Calculated properties

| Formula | Space group | Theory | Result |
|---|---|---|---|
| A15 Nb₃Ir | - | vdW-DF3-opt2 | unit cell volume 135.4 Å³; number of formula units Z 2; volume per atom 16.93 Å³ |
| MnAu₂Sn | Fm-3m, #225 | PET-OMat-S (machine-learned potential) | volume of the conventional unit cell (16 atoms) 302.5 Å³ |
| Cd₄Sb₂O | I4/mmm, #139 | RPBE | unit cell volume 332.8 Å³; number of formula units Z 2; volume per atom 23.77 Å³ |
| Y2Fe2In | Cmmm | HSE | cell volume V 206.5 Å³; number of formula units Z 2 |
| Mn5Ge | Cmmm | r²SCAN | unit cell volume 167.2 Å³; number of atoms in the cell 12 |
| Rb2SCl4Br2 | I4/mmm | HSE | cell volume V 542.1 Å³; number of atoms in the cell 18; volume per atom 30.12 Å³ |
| LiHNb₂O₆ | R3, #146 | SevenNet-0 (machine-learned potential) | unit-cell volume (hexagonal axes, 30 atoms) 303.6 Å³ |
| Ni₂SiTe₂ | P6₃/mmc, #194 | r2SCAN+rVV10 | volume of the unit cell (Z = 2) 199.2 Å³ |
| Pd₆Si₂Ge | P-6, #174 | GGA-PBEsol | unit cell volume 127.4 Å³; number of atoms in the cell 9 |
| Sc₅O₄N | R-3m, #166 | r²SCAN | cell volume (hexagonal axes) 331.8 Å³; number of formula units Z 3; volume per atom 11.06 Å³ |
| MoCu | P6₃/mmc, #194 | TM | cell volume V 59.71 Å³; number of formula units Z 2 |
| La₃Sb₂S | Immm, #71 | r2SCAN+rVV10 | unit cell volume (12 atoms) 379.4 Å³ |
| LiCu3Ti2O6 | P63/mcm | r2SCAN+U | cell volume (24 atoms) 267.4 Å³ |
| NaInS₂ | Pna2₁, #33 | GGA-PBEsol | volume of the conventional unit cell (16 atoms) 427.0 Å³ |
| Mg4ZnNi3O8 | P-6m2 | HSE | volume of the unit cell (Z = 1) 176.8 Å³ |
| RbPa₂Br₁₁ | I4/mcm, #140 | r2SCAN+rVV10 | volume of the unit cell 2395 Å³; number of atoms in the cell 56 |
| Sr₅SSe₄ | I4/mmm, #139 | GGA-PBEsol | unit cell volume 582.4 Å³; number of formula units Z 2 |
| BeCdSnO₄ | I-4, #82 | GGA-PBEsol | cell volume V (Z = 2) 187.0 Å³ |
| Th₂GaAs | I4₁/amd, #141 | r2SCAN+rVV10 | unit cell volume 441.9 Å³; number of formula units Z 4 |
| SrBaAl2 | Amm2 | GGA-PBEsol | unit cell volume (8 atoms) 276.4 Å³; volume per atom 34.56 Å³ |
| Cs₃AtO₄ | Imm2, #44 | r2SCAN+rVV10 | unit cell volume (16 atoms) 403.5 Å³ |
| NaSbP₂Se₆ | R3, #146 | r²SCAN | conventional cell volume (hexagonal axes) 832.2 Å³; number of formula units Z 3 |
| NiCuAuIn | F-43m, #216 | r²SCAN | cell volume V (16 atoms) 236.3 Å³ |
| Sr₃Pd₂Ga₂ | Pbcm, #57 | r²SCAN | unit cell volume 719.0 Å³; number of formula units Z 4 |